Computed values

| crystal | symmetry | method | result |
|---|---|---|---|
| orthorhombic Mn₃Pd₃Pt₂ | Cmmm | r²SCAN | Mn–Pd nearest-neighbor distance 2.66 Å; Mn–Pt nearest-neighbor distance 2.74 Å |
| monoclinic Na₂CePuBr₈ | P2/m | r²SCAN+U | Pu–Br nearest-neighbor distance 2.85 Å; Ce–Br nearest-neighbor distance 2.86 Å; Na–Br nearest-neighbor distance 2.92 Å |
| monoclinic Ta₆NbRu₃ | P2₁/m | r²SCAN | Ta–Ru nearest-neighbor distance 2.70 Å; minimum Ta–Ta interatomic distance 2.74 Å; Ta–Nb nearest-neighbor distance 2.76 Å |
| triclinic HgVO₃ | P1̄ | r²SCAN+rVV10 | V–O nearest-neighbor distance 1.60 Å; Hg–O nearest-neighbor distance 2.12 Å |